DFT results

When Al3BC (P3m1) is calculated with r2SCAN meta-GGA, the inverse absorption coefficient α⁻¹ at 30.4 nm from time-dependent density functional theory is 94.0 nm, the inverse absorption coefficient α⁻¹ at 58.4 nm from time-dependent density functional theory is 33.8 nm, the TDDFT reflectance at 30.4 nm is 0.37 % and the TDDFT reflectance at 58.4 nm is 8.6 %.